Simulation summary

GGA-PBEsol predicts that the Co-Cu compound CoCu in P6₃/mmc has a unit cell volume of 43.37 Å³ and a number of formula units Z of 2. PET-OMAD-S (machine-learned potential) predicts that WGeSi in C2/m has a unit cell volume (12 atoms) of 169.8 Å³. r2SCAN+U predicts that the cesium vanadium oxide Cs₂VO₃ in Cmcm has a unit cell volume of 464.9 Å³, a number of atoms in the cell of 24 and a volume per atom of 19.37 Å³. SevenNet-l3i5 (machine-learned potential) predicts that the lanthanum antimonide La₅Sb₃ in P6₃/mcm has a unit cell volume (16 atoms) of 530.5 Å³. r²SCAN predicts that the magnesium sulfide MgS₂ in Pnnm has a unit cell volume of 115.9 Å³ and a number of formula units Z of 2. r2SCAN+rVV10 gives Cs4InBr5 in I4 a unit cell volume (20 atoms) of 881.8 Å³. r²SCAN predicts that Zn₄N₂Se in Cmcm has a unit cell volume of 365.8 Å³ and a number of formula units Z of 4. r2SCAN+rVV10 predicts that MoSbO₅ in Cc has a unit cell volume of 711.2 Å³, a number of atoms in the cell of 56 and a volume per atom of 12.70 Å³. r²SCAN predicts that the lithium copper arsenide Li₂CuAs in F4̄3m has a unit cell volume (16 atoms) of 209.0 Å³. SevenNet-0 (machine-learned potential) predicts that the Y-Pd-Au compound YPdAu₄ in Cmcm (remark: doubtful: it relaxed to a cell whose proportions differ from the given one's by over 8%) has a unit cell volume of 463.3 Å³, a number of atoms in the cell of 24 and a volume per atom of 19.30 Å³. GGA-PBEsol predicts that Ca6SnSiO2 in I4/mmm has a unit cell volume (20 atoms) of 421.3 Å³ and a volume per atom of 21.06 Å³. DFT-LDA gives Cs₂Hg₂Sb₂Se₃S₃ in Cm a unit cell volume of 690.7 Å³ and a number of formula units Z of 2. SevenNet-0+D3(BJ) (machine-learned potential) gives ordered W₀.₅Mo₀.₅Se₂ in Pmma a unit cell volume (12 atoms) of 241.1 Å³. RPBE gives TlPbClI₂ in P4/mmm a unit cell volume of 243.5 Å³ and a number of formula units Z of 1. r²SCAN predicts that the lithium manganese mercury oxide Li₂Mn₂Hg₁₃O₃ in P2/m has a unit cell volume of 838.0 Å³ and a number of atoms in the cell of 40. r²SCAN predicts that Cu₂SiSe₂S in Cmc2₁ has a unit cell volume of 467.5 Å³ and a number of atoms in the cell of 24.